Computed values

We ran MACE-MPA-0 (machine-learned potential) on PdNiGe(10-10) surface (P-62m) (5.4 Å film) and found that its surface energy is 1.37 J/m².
When BaSr5Au4 (C2/m) is calculated with r²SCAN, the absorption of a small sphere in water (400 to 700 nm) is 50 μm²/μm³ and the absorption of a small sphere in water (700 to 1350 nm) is 7.1 μm²/μm³.
When a neutral oxygen-site vacancy (2-fold site) in PbVO3Cl (Pnma) (48-atom cell) is calculated with PBEsol+DMFT (remark: doubtful: the result may have an error that comes from the set-up or the analysis), the largest lasting moment of a d shell in the paramagnet is 0.518 μB and the largest instantaneous moment of a d shell is 1.580 μB.
We ran r²SCAN on LaZr2Pd9 (P4/mmm) and found that its formation energy is -0.83 eV per atom.
We ran PBEsol on TiTaWPt (F-43m) and found that its lowest optical phonon at the zone centre (negative if imaginary) is 140.4 cm⁻¹, its electron-phonon coupling constant λ is 0.565 and its electrons' mean free path at 300 K is 3.396 nm.
We ran r2SCAN+rVV10 on amorphous As33Ge32Se35 (remark: a learned potential made the glass) and found that its mean Born charge (As) is -0.12 e, its mean Born charge (Ge) is 2.05 e and its mean Born charge (Se) is -1.70 e.
When Mg3Pd2 (R-3) is calculated with r²SCAN, the states at the Fermi level per eV per atom of its element (Pd 4d) is 0.12.
We ran r²SCAN on ScTa2Al4 (I4/mmm) and found that its unscreened plasma energy of free electrons is 3.90 eV, its least unscreened plasma energy over polarisations is 3.82 eV, its lowest plasmon is 17.10 eV, its sunlight absorbed by an opaque piece is 46 %, its daylight through a 10 nm film is 23 % and its width of hyperbolic range is 0.00 eV.
When a germanium atom occupying a bismuth lattice site in K2AuBi (Cmcm) (1 in 8) is calculated with r²SCAN, the substitution energy is 1.09 eV.
We ran r²SCAN on Ca8AgAl2 (Immm) and found that its elastic constant (C44) is 16.1 GPa, its elastic constant (C55) is 25.6 GPa and its elastic constant (C66) is 20.2 GPa.
We ran r2SCAN+rVV10 on Na2(NH3)3BC3N3 (Cmc21) and found that its nearest neighbours (N–H) is 1.02 Å, its nearest neighbours (C–N) is 1.17 Å, its nearest neighbours (B–C) is 1.50 Å and its nearest neighbours (Na–N) is 2.39 Å.
We ran r2SCAN+rVV10 with HSE06 band edges on P4/mmm MnPt(001) on I-42d ZnSiAs2(100) (remark: this method failed a lab check: a barrier's change between two metals on one substrate) and found that its electron barrier is 1.46 eV and its hole barrier is 0.23 eV.
When Sb2Te3 (diantimony tritelluride) (R-3c) (-1% uniaxial strain along [1-100]) is calculated with TM, the theoretical band gap is 0.27 eV. Measurements on unstrained Sb2Te3 (phase not stated) find a band gap of 0.3 eV (thermal gap, slowly crystallized samples; zero gap also reported).
We ran r²SCAN on Ba2Cu2AmNbO8 (P4/mmm) and found that its sizes of spin moments (with spin-orbit coupling, Cu) is 0.41 μB and its sizes of spin moments (with spin-orbit coupling, Am) is 5.17 μB.
We ran r²SCAN on CaP2N4 (Cc) (remark: signs depend on the cell's orientation) and found that its electrons' part of the Pockels coefficient (r51) is 1.05 pm/V, its electrons' part of the Pockels coefficient (r13) is 1.05 pm/V, its electrons' part of the Pockels coefficient (r33) is -0.59 pm/V, its electrons' part of the Pockels coefficient (r21) is 0.71 pm/V, its electrons' part of the Pockels coefficient (r62) is 0.69 pm/V and its electrons' part of the Pockels coefficient (r23) is -0.36 pm/V.
We ran HSE06+SOC on n-type carriers in Rb2U3O8(TeO3)2 (P-1) (remark: The electrons are so heavy that they may hop rather than move in bands, which the calculation assumes) and found that its Seebeck coefficient at 300 K (doping 1e+18 per cm³) is -747 μV/K, its Seebeck coefficient at 300 K (doping 1e+19 per cm³) is -548 μV/K, its Seebeck coefficient at 300 K (doping 1e+20 per cm³) is -348 μV/K and its Seebeck coefficient at 300 K (doping 1e+21 per cm³) is -137 μV/K.